First-principles data

We ran PET-MAD-S 1.6+D3(BJ) (machine-learned potential) on rhombohedral K₂NaYCl₆ [R-3] and found that its cell volume (hexagonal axes, 30 atoms) is 843.9 Å³.
When trigonal CoAgSn₂ [P-3m1] is calculated with r²SCAN, the unit-cell volume is 78.51 Å³ and the number of atoms in the cell is 4.
We ran PET-MAD-S 1.6 (machine-learned potential) on AlVO4 [C2/m] and found that its unit cell volume (24 atoms) is 255.2 Å³.
We ran r²SCAN on NaLiH3 [Pm-3m] and found that its cell volume (5 atoms) is 47.55 Å³ and its volume per atom is 9.510 Å³.